Computed values

K₃MnS₃ [No. 14] by r2SCAN+rVV10 -> energy above hull 30 meV/atom, cohesive energy 3.46 eV/atom, density 2.36 g/cm³
Hg2CoBr6 [C2/c] by r2SCAN+U+rVV10 -> energy above hull 51 meV/atom, density 5.64 g/cm³, formation energy with spin-orbit coupling -0.533 eV/atom
C₉H₁₂N₂O₅ [No. 4] by r2SCAN+rVV10 -> energy above hull 265 meV/atom, cohesive energy 4.70 eV/atom, density 1.57 g/cm³
BaMn₂Ti₂O₇ [No. 44] by r2SCAN+U -> energy above hull 47 meV/atom, density 4.70 g/cm³
C₁₁H₇AuIN [No. 2] by r2SCAN+rVV10 -> energy above hull 262 meV/atom, cohesive energy 5.22 eV/atom, density 3.00 g/cm³, formation energy with spin-orbit coupling 0.076 eV/atom
NaV₂O₄ [No. 59] by r2SCAN+U -> energy above hull 35 meV/atom, density 3.76 g/cm³
Ce3CCl5 [C2/c] by r2SCAN+U -> energy above hull 0.0 meV/atom, density 4.19 g/cm³
Ra₂AcBiO₆ [No. 148] by r²SCAN -> energy above hull 0.0 meV/atom, cohesive energy 5.08 eV/atom, density 8.95 g/cm³, formation energy with spin-orbit coupling -2.459 eV/atom
Sc₆MoO₁₂ [No. 148] by r²SCAN -> energy above hull 9 meV/atom, cohesive energy 6.86 eV/atom, density 4.31 g/cm³
Tc(CO)₃(OH)·H₂O [No. 82] by r2SCAN+rVV10 -> energy above hull 107 meV/atom, cohesive energy 5.23 eV/atom, density 2.51 g/cm³
Sr₂FeO₃I [No. 129] by r2SCAN+U+rVV10 -> energy above hull 0.0 meV/atom, density 5.24 g/cm³, formation energy with spin-orbit coupling -2.450 eV/atom
Mn5SnO8 [C2] by r2SCAN+U -> energy above hull 81 meV/atom, density 5.22 g/cm³, formation energy with spin-orbit coupling -1.943 eV/atom